Simulation summary

When ZnGeF6 (space group P-31c) is calculated with DFT-r2SCAN, the ab-plane hole mass is 15 mₑ and the c-axis hole mass m$_{h}$,c is 7.0 mₑ.
When C18H48Ge4Si (space group R3) is calculated with r2SCAN+rVV10, the ab-plane hole mass is 16 mₑ and the c-axis hole mass m$_{h}$,c is 11 mₑ.
When MnO$_{6}$PaSb (space group P-31c) is calculated with r2SCAN+U, the ab-plane hole mass is 3.2 mₑ.
When BePtF$_{6}$ (beryllium platinum fluoride) (space group R-3) is calculated with DFT-r2SCAN, the ab-plane hole mass is 4.0 mₑ and the c-axis hole mass m$_{h}$,c is 2.9 mₑ.
When KPaI$_{6}$ (potassium protactinium iodide) (space group C2/m) is calculated with r2SCAN+rVV10, the b-axis hole mass m$_{h}$,b is 0.75 mₑ, the hole effective mass at 13 degrees from the direction perpendicular to the ab plane is 1.5 mₑ and the hole effective mass at 13 degrees from the crystallographic a direction is 3.3 mₑ.
We ran r2SCAN+rVV10 on Sr$_{2}$CeThAs$_{4}$ (strontium cerium thorium arsenide) (space group P2/m) and found that its b-axis hole mass m$_{h}$,b is 0.71 mₑ, its effective hole mass along a direction tilted 9° from the normal to the b–c plane is 0.82 mₑ and its effective mass of holes at 9° to the c-axis is 1.2 mₑ.
When Hg$_{2}$OsCl$_{8}$ (mercury osmium chloride) (space group C2/m) is calculated with r2SCAN+rVV10, the effective hole mass along a direction tilted 8° from the normal to the b–c plane is 2.2 mₑ, the effective mass of holes at 8° to the c-axis is 6.4 mₑ and the b-axis hole mass m$_{h}$,b is 10 mₑ.
When Sr2NH (space group R-3m) is calculated with DFT-r2SCAN, the ab-plane hole mass is 8.9 mₑ and the c-axis hole mass m$_{h}$,c is 19 mₑ.
We ran DFT-r2SCAN on Li$_{2}$CdCl$_{4}$ (lithium cadmium chloride) (space group Imma) and found that its c-axis hole mass m$_{h}$,c is 1.4 mₑ, its m$_{h}$* (∥ a) is 3.5 mₑ and its b-axis hole mass m$_{h}$,b is 3.7 mₑ.
We ran DFT-r2SCAN on SrMgBiH (strontium magnesium bismuth hydride) (space group P4/nmm) and found that its ab-plane hole mass is 0.94 mₑ and its c-axis hole mass m$_{h}$,c is 0.18 mₑ.
We ran DFT-r2SCAN on CsO$_{8}$OsP$_{2}$ (space group P-3) and found that its ab-plane hole mass is 3.5 mₑ.
When huntite-type B$_{4}$Fe$_{3}$O$_{12}$Tb is calculated with r2SCAN+U, the ab-plane hole mass is 3.2 mₑ and the c-axis hole mass m$_{h}$,c is 4.6 mₑ.
When SnF4 (space group Cmmm) is calculated with r2SCAN+rVV10, the m$_{h}$* (∥ a) is 1.4 mₑ and the b-axis hole mass m$_{h}$,b is 22 mₑ.
We ran r2SCAN+U on O$_{8}$S$_{2}$V (space group P1) and found that its effective mass of holes at 3° to the c-axis is 20 mₑ.
When Cs$_{2}$OsO$_{4}$ (cesium osmium oxide) (space group Cmcm) is calculated with r2SCAN+rVV10, the c-axis hole mass m$_{h}$,c is 7.0 mₑ and the m$_{h}$* (∥ a) is 9.7 mₑ.
When ZnV$_{3}$O$_{8}$ (zinc vanadium oxide) (space group Iba2) is calculated with r2SCAN+U, the c-axis hole mass m$_{h}$,c is 4.4 mₑ.